At the r2SCAN level, La2Au3Si (Fmmm) (remark: metallic, and in good metals electrons carry most of the heat) shows a bulk over shear modulus of 3.10, a longitudinal sound speed of 3.48 km/s, a transverse sound speed of 1.65 km/s, a mean sound speed of 1.86 km/s, a Debye temperature of 192 K and a minimum lattice thermal conductivity of 0.46 W/(m K).
According to r2SCAN, Sc11Ni4Al9 (Cmmm) (remark: metallic, and in good metals electrons carry most of the heat) has a bulk over shear modulus of 1.58, a longitudinal sound speed of 6.73 km/s, a transverse sound speed of 3.94 km/s, a mean sound speed of 4.37 km/s, a Debye temperature of 497 K and a minimum lattice thermal conductivity of 1.2 W/(m K).
At the r2SCAN level, Ba₂BN₂F (Pnma) shows a bulk over shear modulus of 3.88, a longitudinal sound speed of 4.19 km/s, a transverse sound speed of 1.83 km/s, a mean sound speed of 2.07 km/s, a Debye temperature of 229 K and a minimum lattice thermal conductivity of 0.60 W/(m K).
At the r2SCAN level, Li6WN4 (P42/nmc) shows a bulk over shear modulus of 1.22, a longitudinal sound speed of 6.58 km/s, a transverse sound speed of 4.11 km/s, a mean sound speed of 4.53 km/s, a Debye temperature of 630 K and a minimum lattice thermal conductivity of 1.8 W/(m K).
According to r2SCAN, ZnPd₅Sb (P4/mmm) (remark: metallic, and in good metals electrons carry most of the heat) has a bulk over shear modulus of 3.07, a longitudinal sound speed of 4.59 km/s, a transverse sound speed of 2.19 km/s, a mean sound speed of 2.46 km/s, a Debye temperature of 288 K and a minimum lattice thermal conductivity of 0.77 W/(m K).
According to r2SCAN, Ru₂LaAs₂ (P4/nmm) (remark: metallic, and in good metals electrons carry most of the heat) has a bulk over shear modulus of 2.80, a longitudinal sound speed of 5.06 km/s, a transverse sound speed of 2.49 km/s, a mean sound speed of 2.80 km/s, a Debye temperature of 315 K and a minimum lattice thermal conductivity of 0.80 W/(m K).
According to r2SCAN, YRh4Sn6 (I-42m) (remark: metallic, and in good metals electrons carry most of the heat) has a bulk over shear modulus of 2.21, a longitudinal sound speed of 4.72 km/s, a transverse sound speed of 2.51 km/s, a mean sound speed of 2.80 km/s, a Debye temperature of 302 K and a minimum lattice thermal conductivity of 0.71 W/(m K).
At the r2SCAN+rVV10 level, Pb₃O₄BF (Pbcm) shows a bulk over shear modulus of 2.79, a longitudinal sound speed of 2.83 km/s, a transverse sound speed of 1.40 km/s, a mean sound speed of 1.57 km/s, a Debye temperature of 184 K and a minimum lattice thermal conductivity of 0.49 W/(m K).
According to r2SCAN+U, TiMnO₄ (P2₁/c) has a bulk over shear modulus of 1.91, a longitudinal sound speed of 9.25 km/s, a transverse sound speed of 5.14 km/s, a mean sound speed of 5.72 km/s, a Debye temperature of 794 K and a minimum lattice thermal conductivity of 2.4 W/(m K).
According to r2SCAN, Pt5Sn2 (P4/mmm) (remark: metallic, and in good metals electrons carry most of the heat) has a bulk over shear modulus of 2.95, a longitudinal sound speed of 4.13 km/s, a transverse sound speed of 2.00 km/s, a mean sound speed of 2.24 km/s, a Debye temperature of 257 K and a minimum lattice thermal conductivity of 0.67 W/(m K).
According to r2SCAN, CaAu2ZnGa (I-4m2) (remark: metallic, and in good metals electrons carry most of the heat) has a bulk over shear modulus of 7.19, a longitudinal sound speed of 3.17 km/s, a transverse sound speed of 1.09 km/s, a mean sound speed of 1.24 km/s, a Debye temperature of 135 K and a minimum lattice thermal conductivity of 0.40 W/(m K).
According to r2SCAN+U, In₂ScFeO₆ (R3) has a bulk over shear modulus of 2.40, a longitudinal sound speed of 6.93 km/s, a transverse sound speed of 3.59 km/s, a mean sound speed of 4.02 km/s, a Debye temperature of 525 K and a minimum lattice thermal conductivity of 1.5 W/(m K).
At the r2SCAN+rVV10 level, La₄GeTe₃ (I4/mmm) (remark: metallic, and in good metals electrons carry most of the heat) shows a bulk over shear modulus of 1.85, a longitudinal sound speed of 4.04 km/s, a transverse sound speed of 2.26 km/s, a mean sound speed of 2.52 km/s, a Debye temperature of 233 K and a minimum lattice thermal conductivity of 0.46 W/(m K).
According to r2SCAN, BaAu2Zn2In (P-3m1) (remark: metallic, and in good metals electrons carry most of the heat) has a bulk over shear modulus of 2.64, a longitudinal sound speed of 3.25 km/s, a transverse sound speed of 1.63 km/s, a mean sound speed of 1.83 km/s, a Debye temperature of 191 K and a minimum lattice thermal conductivity of 0.45 W/(m K).
At the r2SCAN level, Al₃Pt₁₂Nb (P4/mmm) (remark: metallic, and in good metals electrons carry most of the heat) shows a bulk over shear modulus of 2.54, a longitudinal sound speed of 4.68 km/s, a transverse sound speed of 2.38 km/s, a mean sound speed of 2.67 km/s, a Debye temperature of 322 K and a minimum lattice thermal conductivity of 0.86 W/(m K).
At the r2SCAN+rVV10 level, Ti₃Cs₄S₁₄ (C2/c) shows a bulk over shear modulus of 1.99, a longitudinal sound speed of 3.35 km/s, a transverse sound speed of 1.84 km/s, a mean sound speed of 2.05 km/s, a Debye temperature of 204 K and a minimum lattice thermal conductivity of 0.44 W/(m K).
According to r2SCAN, Al₇Au₃Sm (R3̄c) (remark: metallic, and in good metals electrons carry most of the heat) has a bulk over shear modulus of 1.57, a longitudinal sound speed of 5.16 km/s, a transverse sound speed of 3.03 km/s, a mean sound speed of 3.36 km/s, a Debye temperature of 381 K and a minimum lattice thermal conductivity of 0.91 W/(m K).
At the r2SCAN+rVV10 level, Cr₄SrSe₈ (R3̄m) (remark: metallic, and in good metals electrons carry most of the heat) shows a bulk over shear modulus of 2.02, a longitudinal sound speed of 3.68 km/s, a transverse sound speed of 2.01 km/s, a mean sound speed of 2.24 km/s, a Debye temperature of 229 K and a minimum lattice thermal conductivity of 0.51 W/(m K).
According to r2SCAN, Sn₂Mg₂La (I4/mmm) (remark: metallic, and in good metals electrons carry most of the heat) has a bulk over shear modulus of 2.38, a longitudinal sound speed of 3.98 km/s, a transverse sound speed of 2.07 km/s, a mean sound speed of 2.31 km/s, a Debye temperature of 230 K and a minimum lattice thermal conductivity of 0.50 W/(m K).
According to r2SCAN, IrLaC₂ (Cc) (remark: metallic, and in good metals electrons carry most of the heat) has a bulk over shear modulus of 2.63, a longitudinal sound speed of 5.14 km/s, a transverse sound speed of 2.58 km/s, a mean sound speed of 2.89 km/s, a Debye temperature of 348 K and a minimum lattice thermal conductivity of 0.93 W/(m K).
According to r2SCAN, Ca2IrPdSn4 (Amm2) (remark: metallic, and in good metals electrons carry most of the heat) has a bulk over shear modulus of 2.10, a longitudinal sound speed of 3.88 km/s, a transverse sound speed of 2.10 km/s, a mean sound speed of 2.34 km/s, a Debye temperature of 246 K and a minimum lattice thermal conductivity of 0.56 W/(m K).
According to r2SCAN, GaRuLa (P4/nmm) (remark: metallic, and in good metals electrons carry most of the heat) has a bulk over shear modulus of 2.35, a longitudinal sound speed of 3.62 km/s, a transverse sound speed of 1.89 km/s, a mean sound speed of 2.11 km/s, a Debye temperature of 221 K and a minimum lattice thermal conductivity of 0.51 W/(m K).
At the r2SCAN level, MnMo₂WB₄ (Amm2) (remark: metallic, and in good metals electrons carry most of the heat) shows a bulk over shear modulus of 1.51, a longitudinal sound speed of 7.47 km/s, a transverse sound speed of 4.43 km/s, a mean sound speed of 4.90 km/s, a Debye temperature of 678 K and a minimum lattice thermal conductivity of 2.0 W/(m K).
At the r2SCAN level, ZnY₆Si₂S₁₄ (P3) shows a bulk over shear modulus of 2.12, a longitudinal sound speed of 5.49 km/s, a transverse sound speed of 2.95 km/s, a mean sound speed of 3.30 km/s, a Debye temperature of 357 K and a minimum lattice thermal conductivity of 0.84 W/(m K).